First-principles data

When amorphous B35C57Si8 (density 2.946 g/cm³) is calculated with r²SCAN+rVV10 (remark: a learned potential made the glass; the glass is under strong stress; this method failed its lab check; its conductivities tend to be low), the Allen-Feldman thermal conductivity at 600 K is 2.45 W/mK.